Calculated properties

Q: What does PBEsol give for intermetallic Cr₃MnGaIn in P4mm?
A: The unit-cell volume is 77.48 Å³ and the number of atoms in the cell is 6.

Task: estimate the rev-vdW-DF2 result for hafnium tin lead oxide (Hf₂SnPbO₈) in C2.
Answer: unit cell volume 281.8 Å³ and number of atoms in the cell 24

Q: What does PBEsol give for vanadium cadmium carbide (V₅CdC₂) in Immm?
A: The volume of the conventional unit cell is 187.0 Å³ and the number of atoms in the cell is 16.

Task: estimate the PBEsol result for Mn₃ZnS₂Te₂ in Pm.
Answer: volume of the conventional unit cell 182.9 Å³, number of formula units Z 1 and volume per atom 22.86 Å³

Q: What does r2SCAN give for intermetallic Ba₃Mg₂ in R-3?
A: The unit cell volume (hexagonal axes) is 2254 Å³, the number of formula units Z is 9 and the volume per atom is 50.08 Å³.

Q: What does r2SCAN give for Magnéli phase V₉O₁₇?
A: The volume of the conventional unit cell is 514.6 Å³ and the number of atoms in the cell is 52.

Q: What does r2SCAN give for Sc3GeB in Pm-3m?
A: The unit cell volume is 95.00 Å³, the number of formula units Z is 1 and the volume per atom is 19.00 Å³.

Q: What does r2SCAN give for bcc strontium?
A: The cell volume V (2 atoms) is 111.3 Å³.

Q: What does r2SCAN give for intermetallic Pt₃Tl in Pm-3m?
A: The unit cell volume is 67.08 Å³ and the number of atoms in the cell is 4.

Q: What does MACE-MPA-0 (machine-learned potential) give for GaCu2InO4 in C2/m?
A: The conventional cell volume (16 atoms) is 206.6 Å³.

Task: estimate the LAK result for cobalt in Fm-3m.
Answer: volume of the conventional unit cell 46.26 Å³ and number of atoms in the cell 4

Task: estimate the r2SCAN+rVV10 result for europium cadmium phosphide (Eu₂CdP₂) in Cmc2₁.
Answer: volume of the conventional unit cell (Z = 4) 496.2 Å³

Q: What does LDA give for Ti₂AlC MAX phase?
A: The cell volume is 106.7 Å³, the number of formula units Z is 2 and the volume per atom is 13.34 Å³.

Task: estimate the r2SCAN result for Ag2CuTaTe4 in P-42m.
Answer: unit-cell volume (8 atoms) 247.4 Å³

Q: What does r2SCAN give for Na10SnW3S16 in I-4?
A: The volume of the conventional unit cell is 1498 Å³ and the number of atoms in the cell is 60.

Task: estimate the SevenNet-0 (machine-learned potential) result for chalcopyrite cadmium tin phosphide.
Answer: unit-cell volume 420.5 Å³ and number of atoms in the cell 16

Task: estimate the PBE result for ordered Mg₀.₇₅Zn₀.₂₅O in P-43m.
Answer: volume of the unit cell 97.88 Å³ and number of atoms in the cell 8

Task: estimate the EAM (force field) result for mu-W₆Fe₇.
Answer: unit cell volume (hexagonal axes, 39 atoms) 528.4 Å³

Task: estimate the B3LYP result for ZrCl3 in P63/mcm (remark: it relaxed far from the starting structure).
Answer: cell volume V (Z = 2) 582.4 Å³

Task: estimate the BEEF-vdW result for BaAg₂SiSTe₃ in Cm.
Answer: unit cell volume 507.2 Å³, number of formula units Z 2 and volume per atom 31.70 Å³

Q: What does r2SCAN give for Sc2Ni12As7 in P-6?
A: The unit cell volume (Z = 1) is 275.1 Å³.

Q: What does PET-MAD-S 1.6 (machine-learned potential) give for zirconium tantalum molybdenum carbide (ZrTa₂MoC₃) in Cm?
A: The conventional cell volume is 174.3 Å³ and the number of atoms in the cell is 14.

Task: estimate the r2SCAN result for yttrium cobalt silicide (Y₂CoSi₃) in Fmmm.
Answer: conventional cell volume 884.6 Å³ and number of formula units Z 8

Q: What does r2SCAN give for copper aluminum oxide (CuAl₃O₅) in P2₁/m?
A: The unit cell volume (72 atoms) is 695.5 Å³.